First-principles data

## radium manganese osmium oxide RaMnOsO<sub>6</sub> (C2)
r2SCAN+U results
average Bader volume of Ra: 29.6 Å³
average Bader volume of Mn: 6.8 Å³
average Bader volume of Os: 10.4 Å³
average Bader volume of O: 14.5 Å³

## K<sub>4</sub>In<sub>2</sub>Si<sub>8</sub>O<sub>21</sub> (P2<sub>1</sub>/c)
r²SCAN results
electron effective mass at 3° from the normal to the ab plane: 0.52 m₀
electron effective mass along the b axis: 0.53 m₀
conduction-band effective mass at 3° from the a axis: 0.56 m₀

## Na3(CO3)F (R-3c)
r²SCAN results
2p-projected electron count per C site in the occupied bands: 1.4
band center ε_2p − E<sub>VBM</sub> of occupied C states: -5.93 eV
2p-projected electron count per O site in the occupied bands: 4.9
band center ε_2p − E<sub>VBM</sub> of occupied O states: -2.98 eV
2p-projected electron count per F site in the occupied bands: 5.8
band center ε_2p − E<sub>VBM</sub> of occupied F states: -2.99 eV

## baryte (BaSO<sub>4</sub>)
B3LYP results
elastic stiffness constant C<sub>33</sub>: 96.6 GPa
elastic stiffness constant C<sub>44</sub>: 0.8 GPa
elastic stiffness constant C<sub>66</sub>: 17.3 GPa

## lanthanum magnesium platinum silicide LaMgPt<sub>2</sub>Si<sub>2</sub> (P-3m1)
r²SCAN results
elastic tensor component C<sub>11</sub>: 235 GPa
elastic tensor component C<sub>12</sub>: 110 GPa
elastic tensor component C<sub>13</sub>: 80.3 GPa
elastic tensor component C<sub>33</sub>: 158 GPa
elastic tensor component C<sub>44</sub>: 43.2 GPa
elastic tensor component C<sub>14</sub>: 11.5 GPa

## Cr3Rh (Pm-3n)
r²SCAN results
remark: With all its spins parallel, the crystal lies 283 meV per spin above this order in r2SCAN, which is far less than in the model. So its spins don't follow the model, and none of these values can be relied on
mean local plus induced spin moment per Cr atom: 2.66 μ_B

## yttrium indium nitride Y<sub>7</sub>In<sub>3</sub>N<sub>2</sub> (Cmmm), (110) face, top layer half a plane of In, then Y and, on the other side, top layer half a plane of In, then Y and YN
r²SCAN results
average surface energy: 1.20 J/m2
average of the principal surface stresses (mean of both faces, tension positive): 1.5 N/m

## AgCuAl2Te4 (I-42m)
r²SCAN results
n (E ⊥ c): 2.835
n<sub>c</sub>: 2.904

## V2Ni (I4/mmm)
PET-OMat-S (machine-learned potential) results
remark: doubtful: the cell is unstable against strain in DFT
elastic stiffness constant C<sub>11</sub>: 200.2 GPa
elastic stiffness constant C<sub>12</sub>: 222.2 GPa
elastic stiffness constant C<sub>13</sub>: 137.7 GPa
elastic stiffness constant C<sub>33</sub>: 264.9 GPa
elastic stiffness constant C<sub>44</sub>: 53.57 GPa

## intermetallic Nb<sub>8</sub>Al (Fmmm)
HSE results
N(E) within ~0.2 eV of E<sub>F</sub>: 0.735 states/eV per atom

## intermetallic ZrRuIr<sub>6</sub> (P4/mmm)
LDA (VWN) results
calculated bandgap energy: 0.00 eV

## lithium barium platinum oxide Li<sub>2</sub>Ba<sub>2</sub>PtO<sub>6</sub> (R-3m)
r²SCAN results
net magnetization: 0.18 μB/atom

## amorphous HfSiO4, Zr on Si's site
HSE results
remark: this method missed its lab check; a learned potential made the glass
spread (1σ) across sites of the vertical defect level above E<sub>v</sub> for charge +1 to 0: 0.47 eV

## LaMg3Rh8 (R3m)
r²SCAN results
La 5d partial density of states at the Fermi level per eV per La atom: 0.19
La 4f partial density of states at the Fermi level per eV per La atom: 0.035
Rh 4d partial density of states at the Fermi level per eV per Rh atom: 1.10

## NaBiTeSe (R3m), temperature: 900, bands: hse06, carriers: holes, doping: 19
derived from AMSET without the carriers' screening of phonons (r2SCAN's bands fitted to HSE06's, with spin-orbit coupling), and from the phonons' Boltzmann equation (r2SCAN+rVV10) results
peak p-type ZT at 900 K with the lattice thermal conductivity scaled from 300 K: 1.66

## nickel palladium germanide Ni<sub>2</sub>PdGe<sub>2</sub> (Immm)
r²SCAN results
plasma frequency: 5.41 eV
√⟨v_F²⟩: 6.01 ×10⁵ m/s
product of electrical resistivity ρ and carrier mean free path λ: 11.3 ×10⁻¹⁶ Ω m²
lowest free-carrier plasma energy: 4.45 eV
Drude plasma energy (maximum over directions): 6.64 eV
ρ × λ (best axis): 8.77 ×10⁻¹⁶ Ω m²

## C24H24CuN6O8S2 (P-1)
r2SCAN+rVV10 results
rate of change of the band gap with pressure: 13.6 meV/GPa
calculated band-gap deformation potential dE_g/d ln V: -0.29 eV
calculated hydrostatic deformation potential of the lowest direct gap (dE/d ln V): -0.82 eV
bulk modulus of elasticity: 21.5 GPa

## (001) Cs<sub>2</sub>Pt<sub>4</sub>Ge<sub>3</sub>Si surface (Amm2)
RPBE results
DFT-RPBE adsorption energy E<sub>ad</sub> of molecularly adsorbed H<sub>2</sub>O: -0.46 eV

## In2ZrS3 (P21/m)
r2SCAN+rVV10 results
elastic tensor component C<sub>46</sub>: -4.7 GPa

## Ti3FeN (Cmcm)
r²SCAN results
average QTAIM charge of Ti: 1.28 e
average QTAIM charge of Fe: -1.98 e
average QTAIM charge of N: -1.85 e

## indium gallium oxide In<sub>2</sub>Ga<sub>4</sub>O<sub>9</sub> (P-3c1)
r2SCAN shifted to the HSE06 gap results
optical absorption edge at 1 μm⁻¹ (direct transitions only): 4.06 eV
calculated absorption onset energy minus bandgap: 0.34 eV
optical absorption edge at 10 μm⁻¹ (direct transitions only): 4.85 eV
direct optical absorption coefficient α at λ = 589 nm: 0.00 per μm
ideal solar cell efficiency for a 0.5 μm thick absorber with direct absorption only: 0.0 %

## TiNi2Pt (Cmcm)
r²SCAN results
elastic tensor component C<sub>44</sub>: 72.6 GPa
elastic tensor component C<sub>55</sub>: 66.6 GPa
elastic tensor component C<sub>66</sub>: 113 GPa

## BaRhO3 (P63/mmc)
r²SCAN results
Ba 5d partial density of states at the Fermi level per eV per Ba atom: 0.075
Rh 4d partial density of states at the Fermi level per eV per Rh atom: 1.17
O 2p partial density of states at the Fermi level per eV per O atom: 0.35

## La3Ru3Ga (Cmcm)
r²SCAN results
absorption cross section per unit volume of a small sphere in water from 400 to 700 nm: 12 μm²/μm³
absorption cross section per unit volume of a small sphere in water from 700 to 1350 nm: 4.0 μm²/μm³